Q: What does r2SCAN with spin–orbit coupling give for V2FePt8 (C2/m)?
A: The orbital moments (spins along b, V) is 0.057 μB.